DFT results

| formula | symmetry | method | remark | mixing enthalpy (reference states: Be and Hf, both in space group P63/mmc) [meV per atom] |
|---|---|---|---|---|
| orthorhombic HfBe | Cmmm, no. 65 | r2SCAN meta-GGA | doubtful: it includes the strain energy of another functional's geometry | -113.9 |